Simulation summary

crystal; space group; method; result
F3 O4 P1 Sn3; R3; r2SCAN; "maximum Pockels coefficient r_max 6.48 pm/V; maximum n³r 40.2 pm/V; highest n³r normalized by the relative permittivity in the field direction 2.17 pm/V"
CuInAl4S8; R3m; r2SCAN; "maximum Pockels coefficient r_max 0.87 pm/V; maximum n³r 13.8 pm/V; highest n³r normalized by the relative permittivity in the field direction 1.21 pm/V"
alpha-cuprous aluminum tetrachloride; -; r2SCAN; "maximum Pockels coefficient r_max 1.52 pm/V; maximum n³r 7.52 pm/V; highest n³r normalized by the relative permittivity in the field direction 1.73 pm/V"
Ba(ClO3)2 (barium chlorate); Fdd2; r2SCAN; "maximum Pockels coefficient r_max 2.44 pm/V; maximum n³r 9.15 pm/V; highest n³r normalized by the relative permittivity in the field direction 1.63 pm/V"
Ca1 O6 Sn1 Te1; P312; r2SCAN; "maximum Pockels coefficient r_max 0.10 pm/V; maximum n³r 0.63 pm/V; highest n³r normalized by the relative permittivity in the field direction 0.06 pm/V"
Ag1 Al1 S1 Te1; Cc; r²SCAN and r²SCAN+rVV10; "maximum Pockels coefficient r_max 4.28 pm/V; maximum n³r 74.6 pm/V; highest n³r normalized by the relative permittivity in the field direction 8.12 pm/V"
Al4SbAs3; P-43m; r²SCAN and r²SCAN+rVV10; "maximum Pockels coefficient r_max 1.04 pm/V; maximum n³r 27.3 pm/V; highest n³r normalized by the relative permittivity in the field direction 2.56 pm/V; refractive index n 2.969"
Hf2Se3S3; Pm; r²SCAN and r²SCAN+rVV10; "maximum Pockels coefficient r_max 5.01 pm/V; maximum n³r 123 pm/V; highest n³r normalized by the relative permittivity in the field direction 12.5 pm/V"
CdS (cadmium sulfide); R3m; r²SCAN and r²SCAN+rVV10; "maximum Pockels coefficient r_max 3.31 pm/V; maximum n³r 42.2 pm/V; highest n³r normalized by the relative permittivity in the field direction 4.71 pm/V"
Ag1 In5 S4 Se4; P-42m; r²SCAN and r²SCAN+rVV10; "maximum Pockels coefficient r_max 5.02 pm/V; maximum n³r 84.6 pm/V; highest n³r normalized by the relative permittivity in the field direction 8.17 pm/V"
Al5As3S3; Pmm2; r2SCAN; "maximum Pockels coefficient r_max 1.28 pm/V; maximum n³r 19.7 pm/V; highest n³r normalized by the relative permittivity in the field direction 2.15 pm/V"
Cs2 Te3; Cmc21; r²SCAN and r²SCAN+rVV10; "maximum Pockels coefficient r_max 59.9 pm/V; maximum n³r 1649 pm/V; highest n³r normalized by the relative permittivity in the field direction 135 pm/V"
Ag4 Cd1 Ge2 S7; Cc; r2SCAN; "maximum Pockels coefficient r_max 5.08 pm/V; maximum n³r 92.2 pm/V; highest n³r normalized by the relative permittivity in the field direction 8.70 pm/V"
Al2TeSe2; I41md; r²SCAN and r²SCAN+rVV10; "maximum Pockels coefficient r_max 0.79 pm/V; maximum n³r 9.74 pm/V; highest n³r normalized by the relative permittivity in the field direction 1.38 pm/V"
YAlO3 (yttrium orthoaluminate); Pmc21; r2SCAN; "maximum Pockels coefficient r_max 2.18 pm/V; maximum n³r 15.7 pm/V; highest n³r normalized by the relative permittivity in the field direction 1.01 pm/V"
O12 Sc4 Ti3; P1; r2SCAN; "maximum Pockels coefficient r_max 9.25 pm/V; maximum n³r 115 pm/V; highest n³r normalized by the relative permittivity in the field direction 3.91 pm/V"
ordered Cd0.8Zn0.2Te; R3m; r²SCAN and r²SCAN+rVV10; "maximum Pockels coefficient r_max 6.45 pm/V; maximum n³r 136 pm/V; highest n³r normalized by the relative permittivity in the field direction 13.0 pm/V"
ordered Zr0.5Ti0.5O2; P21212; r2SCAN; "maximum Pockels coefficient r_max 11.7 pm/V; maximum n³r 153 pm/V; highest n³r normalized by the relative permittivity in the field direction 1.81 pm/V"
HfOS (hafnium oxysulfide); P213; r2SCAN; "maximum Pockels coefficient r_max 2.93 pm/V; maximum n³r 48.9 pm/V; highest n³r normalized by the relative permittivity in the field direction 3.18 pm/V; refractive index n 2.554"
Ba4 In6 O13; Iba2; r2SCAN; "maximum Pockels coefficient r_max 1.59 pm/V; maximum n³r 15.0 pm/V; highest n³r normalized by the relative permittivity in the field direction 0.91 pm/V"
ordered Mg0.5Cd0.5S; I-42d; r2SCAN; "maximum Pockels coefficient r_max 2.04 pm/V; maximum n³r 19.5 pm/V; highest n³r normalized by the relative permittivity in the field direction 2.60 pm/V"
Ag1 Ga1 Se1 Te1; I212121; r²SCAN and r²SCAN+rVV10; "maximum Pockels coefficient r_max 5.58 pm/V; maximum n³r 146 pm/V; highest n³r normalized by the relative permittivity in the field direction 12.8 pm/V"
LiGaO2 (lithium gallate); Pna21; r2SCAN; "maximum Pockels coefficient r_max 1.61 pm/V; maximum n³r 8.97 pm/V; highest n³r normalized by the relative permittivity in the field direction 1.26 pm/V"
ordered SiTe1.5S0.5; Cm; r²SCAN and r²SCAN+rVV10; "maximum Pockels coefficient r_max 2.09 pm/V; maximum n³r 28.8 pm/V; highest n³r normalized by the relative permittivity in the field direction 4.53 pm/V"